According to r2SCAN, Au2 La1 Zn3 (#191) has a unit cell volume of 115.1 Å³ and a number of atoms in the cell of 6.

At the SOGGA level, Ta7 Ti1 (#123) shows a unit cell volume (8 atoms) of 139.5 Å³ and a volume per atom of 17.44 Å³.

At the r²SCAN+rVV10 level, CaPtBi (F-43m) shows a volume of the conventional unit cell (12 atoms) of 303.4 Å³.

According to LDA, Nb1 V2 W3 (#65) has a cell volume V of 177.3 Å³, a number of atoms in the cell of 12 and a volume per atom of 14.78 Å³.

At the PBEsol level, Ba1 Sc1 Se2 (#166) shows a cell volume V (hexagonal axes) of 308.2 Å³, a number of formula units Z of 3 and a volume per atom of 25.68 Å³.

According to r2SCAN, Cs2 Mg1 Si1 (#63) has a volume of the conventional unit cell (16 atoms) of 679.1 Å³.

According to r²SCAN+rVV10, CoSn-type PtTl has a unit cell volume of 129.1 Å³ and a number of formula units Z of 3.

At the PET-MAD (a learned potential that was trained on r²SCAN), at its own relaxed structure and not DFT's level, Ca₃WO₆ (tricalcium tungstate) (#14) shows a unit cell volume (Z = 2) of 256.6 Å³.

According to r2SCAN, Cr2 Mo1 O8 Rb1 (#156) has a unit cell volume (Z = 1) of 199.2 Å³ and a volume per atom of 16.60 Å³.

According to PBEsol, β′-CuZn has a unit cell volume of 24.75 Å³ and a number of formula units Z of 1.

At the MACE-MPA-0 (machine-learned potential) level, Bi1 La8 N2 P4 Sb1 (#38) shows a cell volume of 913.0 Å³ and a number of atoms in the cell of 32.

According to r2SCAN, Al2 N1 P1 (#160) has a conventional cell volume (hexagonal axes, Z = 3) of 180.7 Å³ and a volume per atom of 15.06 Å³.